We ran r2SCAN on CmTaO4 [P2/c] and found that its main component Vzz of the EFG tensor at Ta is -27.8 ×10²¹ V/m², its tantalum electric field gradient (EFG) asymmetry parameter is 0.26, its Ta quadrupolar coupling magnitude is 2134 MHz and its highest-frequency Ta NQR line is 454 MHz. When Ca3AgHf3F20 [P63/m] is calculated with r2SCAN, the main component Vzz of the EFG tensor at Ag is 25.4 ×10²¹ V/m², the silver electric field gradient (EFG) asymmetry parameter is 0.00, the main component Vzz of the EFG tensor at Ca is 2.58 ×10²¹ V/m², the calcium electric field gradient (EFG) asymmetry parameter is 0.90, the Ca quadrupolar coupling magnitude is 2.54 MHz and the highest-frequency Ca NQR line is 0.497 MHz. We ran r2SCAN on lanthanum silver sulfide (LaAg3S3) [No. 148] and found that its main component Vzz of the EFG tensor at S is -1.95 ×10²¹ V/m², its sulfur electric field gradient (EFG) asymmetry parameter is 0.45, its S quadrupolar coupling magnitude is 3.28 MHz and its highest-frequency S NQR line is 1.69 MHz. We ran r2SCAN on hafnium germanide (Hf2Ge) [No. 140] and found that its main component Vzz of the EFG tensor at Hf is 4.46 ×10²¹ V/m², its hafnium electric field gradient (EFG) asymmetry parameter is 0.98, its Hf quadrupolar coupling magnitude is 364 MHz, its highest-frequency Hf NQR line is 69.9 MHz, its main component Vzz of the EFG tensor at Ge is 12.6 ×10²¹ V/m² and its germanium electric field gradient (EFG) asymmetry parameter is 0.00. When AuAg2SiS4 [No. 121] is calculated with r2SCAN, the main component Vzz of the EFG tensor at Ag is -4.61 ×10²¹ V/m², the silver electric field gradient (EFG) asymmetry parameter is 0.00, the silicon electric field gradient (EFG) asymmetry parameter is 0.00, the main component Vzz of the EFG tensor at S is -8.04 ×10²¹ V/m² and the sulfur electric field gradient (EFG) asymmetry parameter is 0.90. When cesium thallium lanthanum fluoride (Cs2TlLaF6) [No. 14] is calculated with r2SCAN, the main component Vzz of the EFG tensor at La is 2.59 ×10²¹ V/m², the lanthanum electric field gradient (EFG) asymmetry parameter is 0.18, the La quadrupolar coupling magnitude is 12.9 MHz and the highest-frequency La NQR line is 2.75 MHz. We ran r2SCAN on potassium calcium vanadium oxide (K3CaV2O8) [No. 12] and found that its main component Vzz of the EFG tensor at Ca is -1.76 ×10²¹ V/m², its calcium electric field gradient (EFG) asymmetry parameter is 0.31, its Ca quadrupolar coupling magnitude is 1.74 MHz, its highest-frequency Ca NQR line is 0.369 MHz, its main component Vzz of the EFG tensor at V is 1.26 ×10²¹ V/m² and its vanadium electric field gradient (EFG) asymmetry parameter is 0.13. We ran r2SCAN+rVV10 on K2In3Cl8 [C2/m] and found that its main component Vzz of the EFG tensor at K is -1.63 ×10²¹ V/m², its potassium electric field gradient (EFG) asymmetry parameter is 0.18, its K quadrupolar coupling magnitude is 2.38 MHz and its highest-frequency K NQR line is 1.20 MHz. When RbCsCl2F8 [No. 82] is calculated with r2SCAN, the main component Vzz of the EFG tensor at Cs is 0.77 ×10²¹ V/m², the cesium electric field gradient (EFG) asymmetry parameter is 0.00, the Cs quadrupolar coupling magnitude is 0.064 MHz, the highest-frequency Cs NQR line is 0.014 MHz, the main component Vzz of the EFG tensor at Rb is 1.02 ×10²¹ V/m² and the rubidium electric field gradient (EFG) asymmetry parameter is 0.00. When intermetallic Sc2VAl3 [No. 166] is calculated with r2SCAN, the main component Vzz of the EFG tensor at Sc is 3.01 ×10²¹ V/m², the scandium electric field gradient (EFG) asymmetry parameter is 0.00, the Sc quadrupolar coupling magnitude is 16.0 MHz, the highest-frequency Sc NQR line is 3.43 MHz, the main component Vzz of the EFG tensor at V is 0.59 ×10²¹ V/m² and the vanadium electric field gradient (EFG) asymmetry parameter is 0.00. We ran r2SCAN on intermetallic CaHfTaIr2 [No. 119] and found that its main component Vzz of the EFG tensor at Ta is 19.2 ×10²¹ V/m², its tantalum electric field gradient (EFG) asymmetry parameter is 0.00, its Ta quadrupolar coupling magnitude is 1474 MHz and its highest-frequency Ta NQR line is 316 MHz. We ran r2SCAN on intermetallic BaPdZnSn2 [No. 129] and found that its main component Vzz of the EFG tensor at Ba is 6.05 ×10²¹ V/m², its barium electric field gradient (EFG) asymmetry parameter is 0.00, its Ba quadrupolar coupling magnitude is 34.5 MHz, its highest-frequency Ba NQR line is 17.3 MHz, its main component Vzz of the EFG tensor at Pd is -3.04 ×10²¹ V/m² and its palladium electric field gradient (EFG) asymmetry parameter is 0.00. We ran r2SCAN on ZrCu2Al5 [I4/mmm] and found that its main component Vzz of the EFG tensor at Zr is -0.18 ×10²¹ V/m², its zirconium electric field gradient (EFG) asymmetry parameter is 0.00, its Zr quadrupolar coupling magnitude is 0.762 MHz, its highest-frequency Zr NQR line is 0.229 MHz, its main component Vzz of the EFG tensor at Cu is 0.77 ×10²¹ V/m² and its copper electric field gradient (EFG) asymmetry parameter is 0.00. When Sc4AgAu3 [R-3m] is calculated with r2SCAN, the main component Vzz of the EFG tensor at Ag is -1.65 ×10²¹ V/m² and the silver electric field gradient (EFG) asymmetry parameter is 0.00. When PdAuZn4 [C2/m] is calculated with r2SCAN, the main component Vzz of the EFG tensor at Pd is 1.82 ×10²¹ V/m², the palladium electric field gradient (EFG) asymmetry parameter is 0.98, the Pd quadrupolar coupling magnitude is 29.0 MHz and the highest-frequency Pd NQR line is 7.72 MHz. We ran r2SCAN on calcium platinum aluminum germanide (Ca2Pt4Al3Ge) [No. 115] and found that its main component Vzz of the EFG tensor at Ca is 1.23 ×10²¹ V/m², its calcium electric field gradient (EFG) asymmetry parameter is 0.50, its Ca quadrupolar coupling magnitude is 1.22 MHz, its highest-frequency Ca NQR line is 0.254 MHz, its main component Vzz of the EFG tensor at Ge is -2.16 ×10²¹ V/m² and its germanium electric field gradient (EFG) asymmetry parameter is 0.00. When intermetallic ScMg2Rh4In [No. 123] is calculated with r2SCAN, the main component Vzz of the EFG tensor at In is 0.91 ×10²¹ V/m², the indium electric field gradient (EFG) asymmetry parameter is 0.00, the In quadrupolar coupling magnitude is 17.0 MHz and the highest-frequency In NQR line is 2.83 MHz. We ran r2SCAN on Sr3SeO6 [No. 14] and found that its main component Vzz of the EFG tensor at Se is 0.29 ×10²¹ V/m² and its selenium electric field gradient (EFG) asymmetry parameter is 0.93. We ran r2SCAN+rVV10 on gold scandium tin telluride (AuScSnTe3) [No. 63] and found that its main component Vzz of the EFG tensor at Sc is 1.96 ×10²¹ V/m², its scandium electric field gradient (EFG) asymmetry parameter is 0.96, its Sc quadrupolar coupling magnitude is 10.4 MHz, its highest-frequency Sc NQR line is 2.02 MHz, its main component Vzz of the EFG tensor at Sn is -2.63 ×10²¹ V/m² and its tin electric field gradient (EFG) asymmetry parameter is 0.54. We ran r2SCAN on SrTiAs2O8 [No. 12] and found that its main component Vzz of the EFG tensor at Sr is -7.70 ×10²¹ V/m², its strontium electric field gradient (EFG) asymmetry parameter is 0.49, its Sr quadrupolar coupling magnitude is 56.8 MHz, its highest-frequency Sr NQR line is 9.28 MHz, its main component Vzz of the EFG tensor at Ti is -4.70 ×10²¹ V/m² and its titanium electric field gradient (EFG) asymmetry parameter is 0.14. When thallium bismuth cadmium selenide (TlBiCdSe3) [No. 11] is calculated with r2SCAN+rVV10, the main component Vzz of the EFG tensor at Cd is 3.08 ×10²¹ V/m² and the cadmium electric field gradient (EFG) asymmetry parameter is 0.24. When RbTl2RuF8 [P2/m] is calculated with r2SCAN, the main component Vzz of the EFG tensor at Rb is -5.07 ×10²¹ V/m², the rubidium electric field gradient (EFG) asymmetry parameter is 0.04, the Rb quadrupolar coupling magnitude is 16.4 MHz, the highest-frequency Rb NQR line is 8.19 MHz, the main component Vzz of the EFG tensor at Tl is 26.5 ×10²¹ V/m² and the thallium electric field gradient (EFG) asymmetry parameter is 0.79. We ran r2SCAN on francium calcium tantalum oxide (FrCa2Ta3O10) [No. 123] and found that its main component Vzz of the EFG tensor at Fr is 3.65 ×10²¹ V/m², its francium electric field gradient (EFG) asymmetry parameter is 0.00, its main component Vzz of the EFG tensor at Ca is 1.05 ×10²¹ V/m², its calcium electric field gradient (EFG) asymmetry parameter is 0.00, its Ca quadrupolar coupling magnitude is 1.04 MHz and its highest-frequency Ca NQR line is 0.223 MHz. When LiRuF5 [C2/c] is calculated with r2SCAN, the main component Vzz of the EFG tensor at Li is 0.041 ×10²¹ V/m², the lithium electric field gradient (EFG) asymmetry parameter is 0.81, the Li quadrupolar coupling magnitude is 0.040 MHz, the highest-frequency Li NQR line is 0.022 MHz, the main component Vzz of the EFG tensor at Ru is -16.1 ×10²¹ V/m² and the ruthenium electric field gradient (EFG) asymmetry parameter is 0.79. We ran r2SCAN on intermetallic CaYGa6 [No. 25] and found that its main component Vzz of the EFG tensor at Ca is 0.75 ×10²¹ V/m², its calcium electric field gradient (EFG) asymmetry parameter is 0.20, its Ca quadrupolar coupling magnitude is 0.743 MHz, its highest-frequency Ca NQR line is 0.158 MHz, its main component Vzz of the EFG tensor at Y is -1.25 ×10²¹ V/m² and its yttrium electric field gradient (EFG) asymmetry parameter is 0.59. We ran r2SCAN+rVV10 on rubidium mercury indium sulfide (RbHg2InS4) [No. 23] and found that its main component Vzz of the EFG tensor at Rb is 2.17 ×10²¹ V/m², its rubidium electric field gradient (EFG) asymmetry parameter is 0.39, its Rb quadrupolar coupling magnitude is 7.02 MHz, its highest-frequency Rb NQR line is 3.60 MHz, its main component Vzz of the EFG tensor at In is 2.18 ×10²¹ V/m² and its indium electric field gradient (EFG) asymmetry parameter is 0.04. We ran r2SCAN on strontium tin nitride (Sr6Sn2N) [No. 225] and found that its main component Vzz of the EFG tensor at Sr is -4.28 ×10²¹ V/m², its strontium electric field gradient (EFG) asymmetry parameter is 0.00, its Sr quadrupolar coupling magnitude is 31.6 MHz, its highest-frequency Sr NQR line is 5.26 MHz, its main component Vzz of the EFG tensor at Sn is 0.00 ×10²¹ V/m² and its main component Vzz of the EFG tensor at N is 0.00 ×10²¹ V/m². We ran r2SCAN+rVV10 on lanthanum tin antimonide (LaSnSb) [No. 63] and found that its main component Vzz of the EFG tensor at Sb is 36.4 ×10²¹ V/m², its antimony electric field gradient (EFG) asymmetry parameter is 0.85, its Sb quadrupolar coupling magnitude is 478 MHz and its highest-frequency Sb NQR line is 130 MHz. When Al4Na3KGe4O16 [No. 4] is calculated with r2SCAN, the main component Vzz of the EFG tensor at K is -2.52 ×10²¹ V/m², the potassium electric field gradient (EFG) asymmetry parameter is 0.45, the K quadrupolar coupling magnitude is 3.68 MHz and the highest-frequency K NQR line is 1.90 MHz. When Ca2CoIrO6 [P-1] is calculated with r2SCAN+U, the main component Vzz of the EFG tensor at Ca is -2.86 ×10²¹ V/m², the calcium electric field gradient (EFG) asymmetry parameter is 0.48, the Ca quadrupolar coupling magnitude is 2.82 MHz, the highest-frequency Ca NQR line is 0.590 MHz, the main component Vzz of the EFG tensor at Co is 9.15 ×10²¹ V/m² and the cobalt electric field gradient (EFG) asymmetry parameter is 0.30. When Ba4InPu3O12 [P-1] is calculated with r2SCAN+U, the main component Vzz of the EFG tensor at In is 8.07 ×10²¹ V/m², the indium electric field gradient (EFG) asymmetry parameter is 0.30, the In quadrupolar coupling magnitude is 151 MHz and the highest-frequency In NQR line is 24.9 MHz. We ran r2SCAN+rVV10 on SnBi [P4/nmm] and found that its main component Vzz of the EFG tensor at Bi is -13.0 ×10²¹ V/m², its bismuth electric field gradient (EFG) asymmetry parameter is 0.00, its Bi quadrupolar coupling magnitude is 133 MHz and its highest-frequency Bi NQR line is 22.1 MHz.